## beta-CsSiH₃
r2SCAN results
formation energy per atom: -0.21 eV per atom

## CsRbNa₂Zr₂O₆ [Amm2, No. 38]
r2SCAN+D3(BJ) results
remark: doubtful: it includes the strain energy of another functional's geometry
formation energy per atom: -2.75 eV per atom

## Ge₀.₆₂₅V₀.₃₇₅O₂ [P4₂/mnm, No. 136], substitutionally disordered alloy
r2SCAN+U results
formation energy per atom: -2.12 eV per atom

## Ba₅RhBr₅ [C2/m, No. 12]
r2SCAN+rVV10 results
formation energy per atom: -1.77 eV per atom